orthorhombic Sc5Mg4Pd2 (Pbam) by DFT-r2SCAN → calculated band gap 0.00 eV
RhPt2Ge4 (C2/m) by DFT-r2SCAN → Rh 4d PDOS at EF (states/eV/Rh atom) 0.32, Pt 5d PDOS at EF (states/eV/Pt atom) 0.13, Ge 4s PDOS at EF (states/eV/Ge atom) 0.032, Ge 4p PDOS at EF (states/eV/Ge atom) 0.18